Computed values

B3N2P (I-4m2) (+0.75% biaxial strain in the (110) plane) was studied in PET-MAD-S 1.6 (machine-learned potential), where its volume per atom equals 8 Å³/atom. C3H4F3NO (P21/c) was studied in HSE06 hybrid DFT, where its calculated Eg^dir equals 6.74 eV and its calculated band gap with SOC equals 6.74 eV. Be4 Cu3 Ni1 (Im-3m, #229) was studied in r2SCAN meta-GGA, where its volumetric mass density equals 6.34 g cm⁻³, its cohesive energy equals 4.13 eV atom⁻¹ and its DOS at EF equals 0.322 per eV per atom. Al1 Br2 Cl1 (Amm2, #38) was studied in r2SCAN+rVV10, where its Al 3p orbital occupancy per atom equals 1.6, its Br 4p orbital occupancy per atom equals 5.3, its normalized first moment of the occupied Br 4p projected density of states about the VBM equals -1.84 eV, its Cl 3p orbital occupancy per atom equals 5.4 and its normalized first moment of the occupied Cl 3p projected density of states about the VBM equals -2.71 eV. Within r2SCAN meta-GGA, Ba2 O5 Re1 (Pnma, #62) is found to have a r.m.s. amplitude of vibration of barium parallel to the a axis at 298 K of 0.095 Å, a u_rms(Ba) along b at 298 K of 0.091 Å, a root-mean-square displacement of barium along the c axis at 298 K of 0.091 Å, a r.m.s. amplitude of vibration of rhenium parallel to the a axis at 298 K of 0.071 Å, a u_rms(Re) along b at 298 K of 0.064 Å and a root-mean-square displacement of rhenium along the c axis at 298 K of 0.066 Å. Cr1 La2 S6 Sc1 (P2_1/c, #14) was studied in r2SCAN shifted to the HSE06 gap, where its principal refractive index at 589 nm (17° from a) equals 3.05, its refractive index n for 589 nm light polarised at 51° to the c axis equals 3.11 and its n (E ∥ b, λ = 589 nm) equals 3.24. Mn1 Mo2 W2 (C2/m, #12) was studied in r2SCAN meta-GGA, where its volumetric mass density equals 13.26 g cm⁻³, its decomposition energy ΔEd (compound minus competing phases) equals 85 meV per atom, its cohesive energy equals 6.01 eV atom⁻¹ and its DOS at EF equals 0.55 per eV per atom. Within r2SCANh, karelianite (V2O3) is found to have an isotropic shear modulus of 101 GPa, a polycrystalline Young's modulus E of 264 GPa, an isotropic Poisson's ratio of 0.306, an elastic stiffness constant C11 of 353 GPa, an elastic stiffness constant C12 of 152 GPa and an elastic stiffness constant C13 of 170 GPa. In the lab, V2O3 (R-3c) shows a shear modulus of 80.18 GPa (α-Al2O3 type (trigonal), single crystal, 273 K, Hill average, ultrasonic pulse), a Poisson's ratio of 0.294 (α-Al2O3 type (trigonal), single crystal, 298 K, Hill average, ultrasonic pulse), a C11 of 216 GPa (trigonal, single crystal, 293 K, ultrasonic), a C12 of 71.5 GPa (high-temperature metallic phase, 298 K) and a C13 of 148 GPa (trigonal, single crystal, 293 K, ultrasonic). Within r2SCAN meta-GGA, Ba4 O10 Rh3 (P2_1/c, #14) is found to have a volume per atom of 15 Å³/atom. Lu1 N4 Sc3 (P-43m, #215) was studied in r2SCAN-L, where its volume per atom equals 15 Å³/atom. Within r2SCAN+rVV10, amorphous In51Sn49 oxide (remark: a learned potential made the glass) is found to have an isochoric specific heat capacity from harmonic phonons at 500 K of 0.427 J/(g K) and an isochoric specific heat capacity from harmonic phonons at 600 K of 0.440 J/(g K). Within r2SCAN+rVV10, RbIn2AcBr6 (R3) is found to have an E(VB) − E(VB−1) of 0.23 eV. Os1 Rh1 Te2 Th4 (P2/m, #10) was studied in r2SCAN+rVV10, where its ρλ product along the least favorable axis equals 72.3 ×10⁻¹⁶ Ω m². Within r2SCAN meta-GGA, CaPdO3 (Imma) is found to have a distance between the nearest palladium and oxygen atoms of 2.00 Å and a distance between the nearest calcium and oxygen atoms of 2.26 Å. tetragonal Nb3Si2(100) grown on rocksaline MgMoN2(0001) was studied in r2SCAN+rVV10, where its d_min (film–substrate) equals 2.15 Å and its interface dipole (ID) equals 0.39 eV. Antisite Zr on the Sr sublattice in tetragonal SrZrO3 was studied in r2SCAN with HSE06 band edges (remark: further charges may be stable; The perfect crystal gains by a distortion that a defect or a carrier set off in another calculation, so it is probably unstable at 0 K, and these numbers are for the undistorted form), where its emission bandwidth at 300 K for hole capture by a center of charge +1 equals 0.64 eV.